Simulation summary

At the LDA level, Cd substituting for Zn in YInZnS3 (space group Cmcm) (1 in 6) (remark: doubtful: it includes the strain energy of another functional's geometry) shows a substitution energy E$_{sub}$ of 0.8 eV. At the r²SCAN level, Nb substituting for Ta in TaAu4 (space group I4/mmm) (1 in 5) shows a substitution energy E$_{sub}$ of -0.2 eV. According to MACE-MPA-0 (machine-learned potential), Pd replacing Co (Pd$_{Co}$) in monoclinic intermetallic Fe$_7$Co$_2$PtNi$_4$ (space group P2/m, no. 10) (1/4 substitution) has a substitution energy E$_{sub}$ of 0.0 eV. According to PBEsol+D3(BJ), P replacing S (P$_{S}$) in triclinic BaAg$_2$SiSTe$_3$ (space group P1, no. 1) (1/4 substitution) (remark: doubtful: it includes the strain energy of another functional's geometry) has a substitution energy E$_{sub}$ of 1.8 eV. At the LDA level, Zr substituting for Ta (site 2 of 2) in K2BaTa3O9 (space group P-3m1) (1 in 6) (remark: doubtful: it includes the strain energy of another functional's geometry) shows a substitution energy E$_{sub}$ of -1.5 eV. At the HSE level, Hg replacing Zn (Hg$_{Zn}$) in orthorhombic intermetallic La$_4$Pt$_3$Zn (space group Pmm2, no. 25) (1/4 substitution) shows a substitution energy E$_{sub}$ of -0.3 eV. According to HSE, N replacing O (N$_{O}$) (site 3 of 6) in triclinic scandium zinc vanadium oxide (Sc$_2$ZnVO$_6$) (space group P1, no. 1) (1/18 substitution) has a substitution energy E$_{sub}$ of 4.0 eV. According to SevenNet-0 (machine-learned potential), Li replacing vanadium (Li$_{V}$) in A15 V$_3$Pd (1/24 substitution) has a substitution energy E$_{sub}$ of 0.4 eV. At the GGA-PBEsol level, S replacing Cl (S$_{Cl}$) in monoclinic Tl$_3$ClBr$_2$ (space group C2/m, no. 12) (1/5 substitution) (remark: doubtful) shows a substitution energy E$_{sub}$ of 2.1 eV. At the BLYP level, Cd substituting for Li in K5LiSb2 (space group R-3m) (1 in 4) (remark: doubtful: it includes the strain energy of another functional's geometry) shows a substitution energy E$_{sub}$ of 0.8 eV. According to GGA-PBEsol, Sb replacing Sn (Sb$_{Sn}$) (next to 2 Bi, 6 Sc and 4 Sn) in tetragonal intermetallic Sc$_2$Sn$_3$Bi (space group I4$_1$/amd, no. 141) (1/12 substitution) (remark: doubtful: it relaxed to a cell whose proportions differ from the given one's by over 8%) has a substitution energy E$_{sub}$ of -0.1 eV. According to MS-PBEl, Au replacing Ni (Au$_{Ni}$) (next to 3 Fe and 9 Ni) in trigonal intermetallic FeCo$_3$Ni$_8$ (space group P$\bar{3}$1m, no. 162) (1/24 substitution) (remark: doubtful: it includes the strain energy of another functional's geometry) has a substitution energy E$_{sub}$ of 0.6 eV. At the r²SCAN level, Al substituting for Ga in InGaAsSb (space group Pmn21) (1 in 8) shows a substitution energy E$_{sub}$ of -0.3 eV. According to LDA, Al replacing Sn (Al$_{Sn}$) (next to 4 S and 2 Se) in monoclinic Hf$_2$Sn$_2$S$_7$Se (space group Pm, no. 6) (1/4 substitution) (remark: doubtful: it includes the strain energy of another functional's geometry) has a substitution energy E$_{sub}$ of -0.9 eV. At the r2SCAN+D3(BJ) level, S replacing O (S$_{O}$) (site 1 of 3) in hexagonal perovskite Ba$_5$Ta$_4$O$_{15}$ (1/15 substitution) shows a substitution energy E$_{sub}$ of 3.8 eV. At the rVV10 level, substitutional Se (Se$_{I}$) (site 3 of 4) in monoclinic iodine (space group C2, no. 5) (1/24 substitution) shows a substitution energy E$_{sub}$ of 0.9 eV. According to PET-MAD-S 1.6 (machine-learned potential), Se replacing P (Se$_{P}$) (next to 3 Al and 1 In) in monoclinic InAl$_2$P$_2$Sb (space group Cm, no. 8) (1/12 substitution) has a substitution energy E$_{sub}$ of -0.2 eV. At the HSE level, Si replacing Ga (Si$_{Ga}$) in tetragonal intermetallic Ti$_2$Ga (space group I4/mmm, no. 139) (1/9 substitution) shows a substitution energy E$_{sub}$ of -0.2 eV. At the MS1 level, Ag replacing Ni (Ag$_{Ni}$) in orthorhombic intermetallic Pd$_4$NiCuSn$_2$ (space group Pmmm, no. 47) (1/4 substitution) (remark: doubtful: it includes the strain energy of another functional's geometry) shows a substitution energy E$_{sub}$ of 0.5 eV. At the HSE level, Se substituting for Te (next to 3 Cu and 1 Sn) in Cu2SnTe3 (space group Cm) (1 in 15) shows a substitution energy E$_{sub}$ of -0.2 eV. According to r²SCAN, O substituting for N (6-fold site) in Y4TaN5 (space group I4) (1 in 20) has a substitution energy E$_{sub}$ of -2.1 eV. According to LDA, Ge replacing Si (Ge$_{Si}$) (site 3 of 4) in monoclinic silica (space group P2$_1$/c, no. 14) (1/16 substitution) (remark: doubtful: it includes the strain energy of another functional's geometry) has a substitution energy E$_{sub}$ of 4.1 eV. At the GGA-PBEsol level, C substituting for P (next to 3 Al and 1 Ga) in Ga5Al3N6P2 (space group Cm) (1 in 4) shows a substitution energy E$_{sub}$ of 0.2 eV. According to MACE-MPA-0 (machine-learned potential), Ga replacing Sn (Ga$_{Sn}$) in tetragonal intermetallic La$_6$SnBi (space group P4/mmm, no. 123) (1/4 substitution) has a substitution energy E$_{sub}$ of 1.0 eV. According to SCAN+rVV10, the O_{N} defect in CaSnN2 (space group I-42d) (1 in 16) (remark: doubtful: it includes the strain energy of another functional's geometry) has a substitution energy E$_{sub}$ of -2.0 eV. At the GGA-PBEsol level, Ta replacing Se (Ta$_{Se}$) in monoclinic copper selenate (space group C2/c, no. 15) (1/6 substitution) shows a substitution energy E$_{sub}$ of -5.7 eV. At the GGA-PBEsol level, Cd replacing Au (Cd$_{Au}$) in monoclinic intermetallic CaAuZn$_3$ (space group C2/c, no. 15) (1/6 substitution) shows a substitution energy E$_{sub}$ of 1.0 eV. At the HSE level, F replacing O (F$_{O}$) in tetragonal La$_2$Cd$_2$PSbO$_2$ (space group P4mm, no. 99) (1/8 substitution) (remark: doubtful: it includes the strain energy of another functional's geometry) shows a substitution energy E$_{sub}$ of 0.8 eV. According to GGA-PBEsol, Au replacing Co (Au$_{Co}$) in trigonal cobalt aluminum silicide (Co$_2$AlSi$_2$) (space group P$\bar{3}$m1, no. 164) (1/12 substitution) has a substitution energy E$_{sub}$ of 1.9 eV. According to HSE, Cd replacing Sb (Cd$_{Sb}$) in hexagonal lanthanum gold antimonide (LaAuSb) (space group P6$_3$/mmc, no. 194) (1/12 substitution) has a substitution energy E$_{sub}$ of 1.7 eV. According to r²SCAN, Ni replacing Si (Ni$_{Si}$) in Heusler Co$_2$FeSi (1/8 substitution) has a substitution energy E$_{sub}$ of 1.5 eV. At the PET-OMAD-S (machine-learned potential) level, In replacing Ag (In$_{Ag}$) in triclinic intermetallic PtAgCu$_8$Al$_2$ (space group P1, no. 1) (1/4 substitution) shows a substitution energy E$_{sub}$ of -0.1 eV.